Computed values

- AuSn4As3 [R3m]: r2SCAN+rVV10 unit cell volume (hexagonal axes, Z = 3) 724.6 Å³
- NaInCr4Te8 [F-43m]: r²SCAN unit cell volume (Z = 4) 1637 Å³
- SrMgSCl2 [P2/m]: rVV10 unit cell volume 247.6 Å³, number of atoms in the cell 10
- AlTe [R-3m]: HSE06+D3(BJ) unit cell volume (hexagonal axes) 353.1 Å³, number of atoms in the cell 12, volume per atom 29.42 Å³
- LiAl2In3S4Se4 [P-4]: r²SCAN unit cell volume 351.3 Å³, number of atoms in the cell 14
- Rb3TeBr [P4/nmm]: r²SCAN unit cell volume 456.9 Å³, number of atoms in the cell 10
- Ga3AlN4 [Cm]: GFN1-xTB (tight binding) conventional cell volume 408.6 Å³, number of atoms in the cell 32
- ZnTiRh2 [Fm-3m]: DFT-LDA cell volume (Z = 4) 212.9 Å³
- Cs2BaPbCl6 [P4/mmm]: PBE+D3 volume of the conventional unit cell 396.7 Å³, number of atoms in the cell 10
- Al2P4N3As3 [Amm2]: rVV10 unit cell volume 443.1 Å³, number of atoms in the cell 24
- Y2Ag2US6 [C2/m]: r²SCAN volume of the unit cell (22 atoms) 552.6 Å³, volume per atom 25.12 Å³
- Ba2ZrGeO6 [I4/mmm]: GGA-PBEsol conventional cell volume 262.6 Å³, number of formula units Z 2
- Rb2LaNb2O7Cl [P4/mmm]: r²SCAN cell volume 227.6 Å³, number of formula units Z 1
- Ca2Sc6S9 [P-31m]: r2SCAN+rVV10 volume of the unit cell (17 atoms) 337.3 Å³
- CoCuAl2 [P3m1]: MACE-MPA-0 (machine-learned potential) unit cell volume 160.2 Å³, number of formula units Z 3
- zinc indium selenide (ZnIn2Se4) [I-4]: r²SCAN unit cell volume 384.5 Å³, number of formula units Z 2
- wurtzite BP [P63mc]: DFT-LDA cell volume V 45.28 Å³, number of formula units Z 2, volume per atom 11.32 Å³
- Ca2MgV2O8 [R-3m]: r²SCAN unit cell volume (hexagonal axes) 488.2 Å³, number of formula units Z 3
- dinickel silicide (Ni2Si) [P-62m]: GGA-PBEsol cell volume V (Z = 3) 96.16 Å³, volume per atom 10.68 Å³
- Zr3Al8C8S2 [P-3m1]: r²SCAN volume of the unit cell (21 atoms) 283.1 Å³
- InVO4 [F-43m]: GGA-PBEsol unit-cell volume 632.6 Å³, number of atoms in the cell 24
- Mn3Fe5Co8 [Pm-3m]: r²SCAN unit cell volume (16 atoms) 183.8 Å³
- W2SiN [P2]: r²SCAN unit-cell volume (Z = 1) 51.37 Å³
- BaSrZrSnO6 [P42/mmc]: SevenNet-0+D3(BJ) (machine-learned potential) unit cell volume 288.2 Å³, number of atoms in the cell 20, volume per atom 14.41 Å³
- Sr2HfGeO6 [Fm-3m]: r²SCAN volume of the unit cell 491.6 Å³, number of formula units Z 4
- tetragonal yttrium niobate [I41/a]: PET-MAD-S 1.6 (machine-learned potential) unit cell volume (24 atoms) 297.8 Å³
- orthorhombic OsB2 [Pmmn]: PET-OMAD-S (machine-learned potential) unit cell volume (Z = 2) 54.25 Å³
- Mg2Cu3As [R-3m]: r²SCAN unit cell volume (hexagonal axes) 266.3 Å³, number of formula units Z 3
- Co3Au2Ga8 [Cmmm]: r²SCAN conventional cell volume (26 atoms) 403.0 Å³
- zinc tin nitride (ZnSnN2) [Ima2]: PET-OMAD-S (machine-learned potential) conventional cell volume (Z = 8) 430.7 Å³
- AgAlSiTe2Se2 [P1]: r²SCAN unit-cell volume (21 atoms) 597.9 Å³
- Y2ZnGeO6 [R-3]: MS1 conventional cell volume (hexagonal axes) 339.4 Å³, number of atoms in the cell 30